Simulation summary

With r2SCAN+rVV10, we obtain for cubic Si(100) covered by cubic ScPtSb(100), coincidence cell 4 a work of separation of 2.14 J/m², a shortest distance across of 2.32 Å and an interface dipole of -0.661 eV.
Calculations on tetragonal MgF2(101) covered by orthorhombic InGaN2(110) [wurtzite (10-10)] with r2SCAN+rVV10 yield a work of separation of 0.68 J/m², a shortest distance across of 2.03 Å and an interface dipole of -0.09 eV.
Calculations on cubic CeO2(111) covered by rhombohedral KLaO2(0001) with r2SCAN+rVV10 yield a work of separation of 0.384 J/m², a shortest distance across of 3.09 Å and an interface dipole of -2.31 eV.
Calculations on SiC(110) [F-43m] covered by trigonal CuScS2(11-20) with r2SCAN+rVV10 yield a work of separation of 1.48 J/m², a shortest distance across of 2.01 Å and an interface dipole of -0.20 eV.
Calculations on Pnnm FeP2(010) on P63/mmc MoS2(0001) with r2SCAN+rVV10 yield a work of separation of 0.374 J/m², a shortest distance across of 3.28 Å and an interface dipole of -0.0400 eV.
Calculations on orthorhombic ZnSiN2(010) covered by fcc Au(111), coincidence cell 2 with r2SCAN+rVV10 (remark: this method failed a lab check: work of separation) yield a work of separation of 1.43 J/m².
Calculations on F-43m GaSb(110) on Pca21 HfO2(110) with r2SCAN+rVV10 yield a work of separation of 0.667 J/m², a shortest distance across of 1.85 Å and an interface dipole of 1.91 eV.
Calculations on cubic La2Hf2O7(110) covered by cubic YB12(110) with r2SCAN+rVV10 (remark: this method failed a lab check: work of separation) yield a work of separation of 1.36 J/m².